{"compound": "intermetallic NiCu3", "space_group": "Pmmm, No. 47", "method": "PET-OMat-S (machine-learned potential)", "ΔE relative to I4/mmm [meV per atom]": 0.39}